formula & symmetry & system & method & remark & result \\
\hline
ScCuIn & P-62m & (10-10) surface, 12.7 Å film & DFT-PBEsol & - & work function 3.81 eV \\
SnCd₂O₄ & No. 55 & at the r2SCAN geometry & r2SCANh & - & theoretical least direct gap 1.93 eV \\
Mo₃Sc₂Si₄ & No. 62 & - & DFT-r2SCAN & - & elastic constant (C44) 128 GPa; elastic constant (C55) 109 GPa; elastic constant (C66) 97.8 GPa \\
TaPd2 on 6H-SiC(0001) & - & - & r2SCAN with HSE06 band edges & this method failed its lab check & electron barrier 1.10 eV; hole barrier 1.81 eV \\